Ni₃Fe (Pmmn, no. 59) | PBEsol | phonon-limited resistivity at 300 K 2.7 μΩ cm
CdSnAsP (I212121), O on As's site, in the growth that favours it most | r²SCAN+rVV10 with HSE06 band edges (remark: further charges may be stable) | formation energy with Fermi level in mid gap 1.73 eV
Ga₂MgGeN₄ (I4̄2m, no. 121) | r²SCAN with HSE06 band edges | p type limit above valence band 1.72 eV | n type limit below conduction band 0.77 eV
Sn₃As₂Te₂S₄ (R3̄m, no. 166) | r²SCAN with spin–orbit coupling (remark: The undoped crystal's own electrons and holes change the coefficient by 10 μV/K or more up to 10¹⁸ per cm³ at 300 K, up to 10¹⁹ at 600 K and up to 10²⁰ at 900 K, and the second set's often at heavier doping and lower temperature too. Those values hang on the gap, and on giving electrons and holes the same relaxation time. r2SCAN usually makes a gap too narrow. HSE06 gives these bands a gap of 0.18 eV) | undoped carriers of each sign (300 K) 1.1e+18 per cm³ | undoped carriers of each sign (600 K) 1.1e+19 per cm³ | undoped carriers of each sign (900 K) 3.8e+19 per cm³